Calculated properties

Crystal	Space group	Functional	Conventional cell volume [Å³]	Number of formula units Z
CsKWO₂F₄	Cm, #8	PET-MAD-S 1.6 (machine-learned potential)	321.8	2